1. In3GaSe2S2 (space group Cm): DFT (LDA) (remark: doubtful: it relaxed to a cell whose proportions differ from the given one's by over 8%) volume of the unit cell (16 atoms) 362.1 Å³
2. germanium-III: optB88-vdW unit cell volume 264.5 Å³, number of atoms in the cell 12